BiInTeSe2 (P3m1) | HSE06 with spin-orbit coupling | fraction of the CBM spin texture along a single axis (HSE06): 60 % | HSE06 spin splitting at the conduction band minimum: 43 meV | HSE06+SOC band gap: 0.28 eV | proportion of spin along one axis at the top of the valence band (HSE06 functional): 50 % | HSE06 spin splitting at the valence band maximum: 131 meV | HSE06 conduction-band-edge Rashba constant: 0.80 eV Å
TlIn3AsP3 (Pmm2) | HSE06 with spin-orbit coupling | fraction of the CBM spin texture along a single axis (HSE06): 51 % | HSE06 spin splitting at the conduction band minimum: 0.000 meV | HSE06+SOC band gap: 0.56 eV | proportion of spin along one axis at the top of the valence band (HSE06 functional): 76 % | HSE06 spin splitting at the valence band maximum: 0.000 meV | HSE06 valence-band split-off energy: 0.256 eV
K3Pb3BiO6 (R3) | HSE06 with spin-orbit coupling | fraction of the CBM spin texture along a single axis (HSE06): 44 % | HSE06 spin splitting at the conduction band minimum: 110 meV | HSE06+SOC band gap: 2.02 eV | proportion of spin along one axis at the top of the valence band (HSE06 functional): 63 % | HSE06 spin splitting at the valence band maximum: 3 meV | HSE06 conduction-band-edge Rashba constant: 0.99 eV Å
PbThI6 (P312) | HSE06 with spin-orbit coupling | fraction of the CBM spin texture along a single axis (HSE06): 69 % | HSE06 spin splitting at the conduction band minimum: 13 meV | HSE06+SOC band gap: 3.10 eV | proportion of spin along one axis at the top of the valence band (HSE06 functional): 50 % | HSE06 spin splitting at the valence band maximum: 124 meV | HSE06 conduction-band-edge Rashba constant: 0.27 eV Å
CH3NH3SnI3 (R3m) | HSE06 with spin-orbit coupling | fraction of the CBM spin texture along a single axis (HSE06): 50 % | HSE06 spin splitting at the conduction band minimum: 4 meV | HSE06 split-off energy at the conduction band minimum: 0.488 eV | HSE06+SOC band gap: 0.43 eV | proportion of spin along one axis at the top of the valence band (HSE06 functional): 50 % | HSE06 spin splitting at the valence band maximum: 0.000 meV